Calculated properties

DFT-PBEsol predicts that ZrAu2 (I4/mmm, tetragonal) has a cell volume of 109.5 Å³ and a number of atoms in the cell of 6.